Compound	Functional	Remark	Work of separation [J/m^2]
P6/mmm LaZn5(10-10) on I-42d MgGeP2(110)	r2SCAN+rVV10	this method failed a lab check: work of separation	2.01